Simulation summary

rhombohedral Li6UO6 (hexalithium uranate) (R-3m, no. 166)
functional: r²SCAN shifted to the HSE06 gap + spin-orbit coupling
direct absorption onset at α = 1 μm⁻¹: 4.58 eV
calculated excess of the optical onset over the energy gap: 0.89 eV
direct absorption onset at α = 10 μm⁻¹: 5.58 eV
direct-transition absorption coefficient α(589 nm): 0.00 per μm
photovoltaic efficiency limit of a 0.5 μm film from direct optical transitions: 0.1 %

triclinic Ca2(BO3)(OH)·H2O (P1, no. 1)
functional: HSE06
calculated min. direct gap: 6.28 eV
calculated electronic band gap E_g with SOC included: 5.96 eV